| compound | space group | case | theory | min. optical phonon freq. at Γ (imag. as negative) [cm-1] | average ε$_{∞}$ | orientationally averaged refractive index in the long-wavelength limit |
|---|---|---|---|---|---|---|
| SrSnF6 | P312 | +1.8% shear strain between [11-20] and [1-100] | r2SCAN | 53.27 | 1.974 | 1.405 |